First-principles data

Ir3Sc5 (P-1, No. 2), hafnium substitutional on scandium (Hf_Sc) (site 2 of 3), 1 in 20 by HSE06 → density of states within about 0.4 eV of the Fermi energy 0.501 states/eV per atom
LuO3Sc (Ibca, No. 73) by r2SCAN → shear modulus of elasticity 80 GPa, tensile modulus 207 GPa
AlAs8Ga7 (F-43m, No. 216) by HSE06 → calculated band gap E_g 1.46 eV
AgO7P2Sc (P21/c, No. 14) by r2SCAN → energy above the convex hull 0.0 meV per atom, E_coh per atom 5.57 eV/atom, crystallographic density D_x 3.87 g/cm3
K2PbBe2F8 (R-3m) by r2SCAN (remark: has imaginary modes; without LO-TO splitting) → highest-frequency Γ mode without LO–TO splitting 857 1/cm
CoNiRhTa (Pmmm, No. 47) by r2SCAN (remark: metallic, and in good metals electrons carry most of the heat) → bulk-to-shear modulus ratio 1.87, longitudinal wave speed c_L 5.77 km s⁻¹, speed of sound (transverse waves) 3.22 km s⁻¹, mean sound velocity v_m 3.59 km s⁻¹, Debye characteristic temperature 456 K, κ_ph,min 1.2 W/mK
Ru3V2W (P4/mmm, No. 123) by r2SCAN → magnetic moment per atom 0.00 μB/atom
O12TiV7 (P1, No. 1) by r2SCAN+U → elastic modulus c45 1.4 GPa, elastic modulus c46 0.2 GPa, elastic modulus c56 -9.3 GPa
Ga2MgN4Sn (I-42m, No. 121) by HSE06 with independent particles → HSE06 high-frequency dielectric constant in the independent-particle approximation 4.98, HSE06 absorption coefficient at 248 nm 18.73 per μm
MgPd4Pt2 (C2/m) by r2SCAN → Im ε_inter at ħω = 0.5 eV 174, Im ε_inter at ħω = 0.75 eV 94, Im ε_inter at ħω = 1 eV 66, Im ε_inter at ħω = 1.25 eV 47, Im ε_inter at ħω = 1.5 eV 35, Im ε_inter at ħω = 2 eV 20
C6H12CaO14P2 (P-1, No. 2) by r2SCAN+rVV10 → calculated band gap E_g 3.72 eV
Ag8F6S (R-3, No. 148) by r2SCAN+rVV10 → crystallographic density D_x 7.17 g/cm3, formation energy ΔE_cp relative to the most competing phases 23 meV per atom, E_coh per atom 3.20 eV/atom
AgAuAl2S4 (P3m1), 1 + 1 superlattice by HSE06 → volume 18.3 Å³/atom
Co2Ga3 (I4/mmm) by r2SCAN (remark: the magnetic order is undecided) → largest atomic magnetic moment 1.63 Bohr magnetons, μ_0M 0.24 T, modulus of the electron spin polarization P(E_F) 21 %, energetic preference for ferromagnetism over the lowest-lying alternative ordering 1 meV per magnetic atom
AgAlF6Fr2 (Fm-3m, No. 225) by r2SCAN → mean net atomic charge of Fr from Bader analysis 0.94 e, mean net atomic charge of Ag from Bader analysis 0.81 e, mean net atomic charge of Al from Bader analysis 2.63 e, mean net atomic charge of F from Bader analysis -0.89 e
Ca2CuO3 (Immm, No. 71) by r2SCAN → specific isochoric heat capacity c_v at T = 298 K 0.645 kJ/(kg K)
B2Ce3N3Ni2 (I4/mmm, No. 139), (101) facet, top layer N, then Ce and Ni by r2SCAN → electron work function 3.16 eV
TaIrSi (F-43m), -0.75% biaxial strain in the (001) plane by DD-r2SCANH → calculated band gap E_g 1.24 eV
NbPd8Pt2Ta (C2/m, No. 12), +1.5% uniaxial strain along [100] by CHGNet 0.3.0 (machine-learned potential) → volume 15.7 Å³/atom
FNZn2 (I-42d, No. 122) by r2SCAN (remark: signs depend on the cell's orientation) → ionic contribution to the electro-optic coefficient r41 3.82 pm/V, ionic contribution to the electro-optic coefficient r63 3.69 pm/V
C12H8O2S (C2/c, No. 15) by r2SCAN+D3(BJ) → electron band mass 3.60 m0
Pt2SiSr2 (C2/c, No. 15) by r2SCAN → electric field gradient V_zz at Sr 9.39 ×10²¹ V/m², strontium electric field gradient (EFG) asymmetry parameter 0.88, Sr quadrupolar coupling magnitude 69.2 MHz, highest Sr NQR frequency 10.8 MHz, electric field gradient V_zz at Si -1.50 ×10²¹ V/m², silicon electric field gradient (EFG) asymmetry parameter 0.17
F6MgNi2 (P-31m, No. 162), at 300 K by r2SCAN+U → third- to second-order force ratio F_3/F_2 in percent at classical thermal displacements 19, four-phonon scattering as a percentage of all scattering of heat-carrying phonons 6, coherences' conductivity κ_C as a percentage of total lattice thermal conductivity 3
Cl6PbTl4 (R-3c, No. 167) by r2SCAN+rVV10 → 6s-projected electron count per Tl site in the occupied bands 1.9, Tl 6s-band center vs. VBM (occupied states) -3.36 eV, 6p-projected electron count per Tl site in the occupied bands 0.7, 6s-projected electron count per Pb site in the occupied bands 1.9, Pb 6s-band center vs. VBM (occupied states) -6.01 eV, 6p-projected electron count per Pb site in the occupied bands 1.3